Computed values

rutile TiO₂, vacancy–vacancy defect pair (VO–VTi) | r2SCAN meta-GGA (remark: sensitive to the host's soft mode) | lowest calculated energy vs. the NN pair (charge -2, separation 3.49 Å): 1.25 eV | lowest calculated energy vs. the NN pair (charge -2, separation 3.56 Å): 1.08 eV | lowest calculated energy vs. the NN pair (charge -2, separation 4.08 Å): 1.23 eV | lowest calculated energy vs. the NN pair (charge -2, separation 4.52 Å): 0.83 eV | lowest calculated energy vs. the NN pair (charge -2, separation 4.57 Å): 1.06 eV
baddeleyite (ZrO₂), carbon–magnesium defect pair (CO–MgZr) | r2SCAN meta-GGA | lowest calculated energy vs. the NN pair (charge -4, separation 4.63 Å): -0.70 eV | lowest calculated energy vs. the NN pair (charge -4, separation 4.94 Å): -0.74 eV
rhombohedral AlLaO₃ in R3̄c, vacancy–vacancy defect pair (VO–VO) | r2SCAN meta-GGA | lowest calculated energy vs. the NN pair (charge +4, separation 5.37 Å): 0.15 eV
θ-Al2O3 in C2/m, F on O's site next to Mg on Al's site | r2SCAN meta-GGA | lowest calculated energy vs. the NN pair (charge 0, separation 3.41 Å): 0.44 eV | lowest calculated energy vs. the NN pair (charge 0, separation 3.58 Å): 0.55 eV | lowest calculated energy vs. the NN pair (charge 0, separation 4.2 Å): 0.55 eV
α-quartz SiO2 in P3221, B on Si's site next to F on O's site | r2SCAN meta-GGA | lowest calculated energy vs. the NN pair (charge 0, separation 3.53 Å): 2.21 eV | lowest calculated energy vs. the NN pair (charge 0, separation 3.62 Å): 2.43 eV
GaN, sulfur–tin defect pair (SN–SnGa) | r2SCAN meta-GGA | lowest calculated energy vs. the NN pair (charge +2, separation 3.23 Å): -0.58 eV | lowest calculated energy vs. the NN pair (charge +2, separation 3.73 Å): -0.56 eV | lowest calculated energy vs. the NN pair (charge +2, separation 3.74 Å): -0.55 eV | lowest calculated energy vs. the NN pair (charge +2, separation 4.54 Å): -0.52 eV